## Ru2Be3Ge (P4/mmm), (001) surface
PBEsol results
workfunction: 4.90 eV

## FeCo (Fd3̄m), (100) slab
r2SCAN results
workfunction: 3.77 eV

## GdNi₄B (P6/mmm), (101̄1) slab, terminated by a half layer of Gd, with Ni beneath
r2SCAN results
workfunction: 3.67 eV

## La₃Pd₄ (R3̄), (101̄1) slab, La-terminated, with Pd beneath
r2SCAN results
workfunction: 2.81 eV

## Y₄PtIn₃, (110) thin film, approximately 10 Å thick, indexed in the unit cell of the ordered structure
PBEsol results
workfunction: 3.52 eV

## Th₂Rh₁₂As₇ (P3̄), (32̄1̄1) slab
r2SCAN results
workfunction: 4.35 eV

## antifluorite Rh₂P, (110) slab
PBEsol results
workfunction: 4.88 eV

## TiGaGe (Cmcm), (010) slab
r2SCAN results
workfunction: 4.16 eV